Q: What does r2SCAN+rVV10 give for C10H16N2O9S3 in P-1, no. 2?
A: The convex hull distance ΔE_hull is 245 meV per atom, the cohesive energy is 4.45 eV/atom and the density ρ is 1.81 g cm⁻³.